Calculated properties

Within DFT-r2SCAN, rhombohedral Y2MgHfO6 (R3) is found to have an energy above hull of 66 meV/atom, a cohesive energy of 6.96 eV/atom, a density of 6.24 g/cm³ and a formation energy with spin-orbit coupling of -3.628 eV/atom. Within DFT-r2SCAN, monoclinic Pb5Zr4TiO15 (Cm) is found to have an energy above hull of 34 meV/atom, a cohesive energy of 6.04 eV/atom, a density of 7.80 g/cm³ and a formation energy with spin-orbit coupling of -2.609 eV/atom. trigonal Ra3MgTaNbO9 (P3m1) was studied in DFT-r2SCAN, where its energy above hull equals 0.0 meV/atom, its cohesive energy equals 6.23 eV/atom, its density equals 8.67 g/cm³ and its formation energy with spin-orbit coupling equals -3.162 eV/atom. Rb2Na3InO4 (Pnnm) was studied in DFT-r2SCAN, where its energy above hull equals 0.0 meV/atom, its cohesive energy equals 3.38 eV/atom and its density equals 3.98 g/cm³. Within r2SCAN+rVV10, monoclinic RbCuCl3 (C2/c) is found to have an energy above hull of 15 meV/atom, a cohesive energy of 3.22 eV/atom and a density of 3.43 g/cm³.